{"formula": "trigonal gold (Au)", "sg": "P-3c1", "xc": "a learned potential, harmonic, at constant volume, on a structure that the potential relaxed and DFT didn't", "MLIP harmonic C_V(298 K) [J/(mol K)]": 24.4, "expt.": "Au (fcc, Fm-3m): heat capacity = 25.6 J/(mol K)"}